First-principles data

SevenNet-0 (machine-learned potential) gives Cu2CdO3 in Pmmn, orthorhombic a unit cell volume of 150.9 Å³ and a number of formula units Z of 2.

LDA gives anatase-type ZrO2 a unit cell volume (Z = 4) of 167.6 Å³ and a volume per atom of 13.97 Å³.

r²SCAN gives AlZnSr6 in I4/mmm, tetragonal a unit cell volume of 682.9 Å³, a number of atoms in the cell of 16 and a volume per atom of 42.68 Å³.

LDA predicts that Mg2BaSb2 in I4/mmm, tetragonal has a unit cell volume of 287.1 Å³ and a number of atoms in the cell of 10.

PET-MAD-S 1.6 (machine-learned potential) gives Ti2SrBaO6 in P4/mmm, tetragonal a unit cell volume of 123.3 Å³ and a number of atoms in the cell of 10.

PBEsol gives SiGe in Pmma a unit cell volume (8 atoms) of 170.4 Å³ and a volume per atom of 21.30 Å³.

PET-OMAD-S+D3(BJ) (machine-learned potential) gives SnKAs in P63mc, hexagonal a unit cell volume of 173.8 Å³ and a number of atoms in the cell of 6.

r²SCAN predicts that ZrAl2BaO6 in P-3m1, trigonal has a unit cell volume (Z = 1) of 127.8 Å³.

r²SCAN predicts that TiHf3O6 in Cmm2, orthorhombic has a unit cell volume of 212.0 Å³ and a number of formula units Z of 2.

HSE06 gives B8P6SbAs in Amm2, orthorhombic a unit cell volume (32 atoms) of 398.5 Å³.

PET-OMat-S (machine-learned potential) gives Ga2AlInSb4 in Pmm2 a unit cell volume of 506.1 Å³ and a number of formula units Z of 2.

PBEsol predicts that SnZrSr2O6 in C2/m, monoclinic has a unit cell volume of 269.3 Å³ and a number of atoms in the cell of 20.

r²SCAN predicts that Zn2Ca2Ge in C2/m, monoclinic has a unit cell volume (20 atoms) of 457.0 Å³.

HSE06+D3 predicts that Hg3AsSe4Br in P63mc has a unit cell volume (Z = 2) of 472.7 Å³.

MACE-MPA-0 (machine-learned potential) gives LiBaTlSb2 in I-4m2 a unit cell volume (10 atoms) of 319.7 Å³.

r2SCAN+rVV10 predicts that Ag3Pt2 in P63/mmc, hexagonal has a unit cell volume (10 atoms) of 159.7 Å³ and a volume per atom of 15.97 Å³.